Computed values

RuCoNiSi2 (Pmma, No. 51) was studied in r²SCAN, where its mean distance from Ru to its 10 nearest neighbours equals 2.482 Å.